Computed values

With r2SCAN with HSE06 band edges, we obtain for Cr on V's site in TlVO(SO4)2 (P212121) a number of unpaired electrons in the 0 charge state of 1. Calculations on Ir2CoMo (P4/mmm) with optPBE-vdW yield a volume per atom of 14 A^3/atom. Calculations on CuRu2W (P4/mmm) with LDA yield a formation energy per atom of 0.2 eV per atom. Calculations on Sn3AgCa (Cm) with r2SCAN yield an ε″ (interband, 3 eV) of 18 and an ε″ (interband, 5 eV) of 4.2. Calculations on a V_H center in C14H10N6S4Zn (P21212) (4c position, (x, y, z) = (0.22, 0.22, 0.93)) with r2SCAN+rVV10 with HSE06 band edges yield a (0/+) charge transition level above the VBM of 0.71 eV, a (0/+) charge transition level below the CBM of 1.93 eV, a (-/0) charge transition level above the VBM of 1.14 eV and a (-/0) charge transition level below the CBM of 1.50 eV. Calculations on AlHf3 (P63/mmc) with r2SCAN (remark: metallic, and in good metals electrons carry most of the heat) yield a K/μ of 1.85, a longitudinal speed of sound of 4.11 km s⁻¹, a speed of sound (transverse waves) of 2.30 km s⁻¹, a mean sound velocity vm of 2.56 km s⁻¹, a θD of 280 K and a κph,min of 0.65 W m⁻¹ K⁻¹. With r2SCAN+SOC, we obtain for holes in Ba2Ta2O7 (Cmcm) a peak thermoelectric power factor per relaxation time at 300 K of 14 ×10¹⁰ W/(m K² s), a peak thermoelectric power factor per relaxation time at 600 K of 29 ×10¹⁰ W/(m K² s) and a peak thermoelectric power factor per relaxation time at 900 K of 36 ×10¹⁰ W/(m K² s). Calculations on electron carriers in WSr3O6 (C2/m) with r2SCAN+SOC yield a thermoelectric power (TEP) at 600 K with doping of 1e+18 per cubic centimetre of -672 μV K⁻¹, a thermoelectric power (TEP) at 600 K with doping of 1e+19 per cubic centimetre of -474 μV K⁻¹, a thermoelectric power (TEP) at 600 K with doping of 1e+20 per cubic centimetre of -286 μV K⁻¹ and a thermoelectric power (TEP) at 600 K with doping of 1e+21 per cubic centimetre of -135 μV K⁻¹. Calculations on CoZnSi2O6 (C2/c) (600 K) with r2SCAN+U yield a lattice thermal conductivity along the a axis within a single 100 nm grain of 2.1 W m⁻¹ K⁻¹, a phonon thermal conductivity in the b direction inside one 100 nm grain of 1.9 W m⁻¹ K⁻¹ and a κL along c in a single 100 nm grain of 4.1 W m⁻¹ K⁻¹. Calculations on SrNi2Rh (R-3m) with r2SCAN yield a site-resolved magnetic moment (Ni) of 0.31 Bohr magnetons and a site-resolved magnetic moment (Rh) of 0.27 Bohr magnetons. Calculations on WZn3N4 (Pmn21) with r2SCAN yield a root-mean-square displacement of nitrogen atoms along a at 298 K of 0.073 Å, an rms vibrational amplitude of N in the b direction at 298 K of 0.073 Å and a root-mean-square displacement of nitrogen along the c axis at 298 K of 0.074 Å. Calculations on a (100)-oriented Mn3Cd2O8 surface (C2/m) (outermost layer Cd, subsurface 4 O) with r2SCAN+U yield a Mn magnetic moment (topmost sites, within atomic spheres) of 2.61 Bohr magnetons.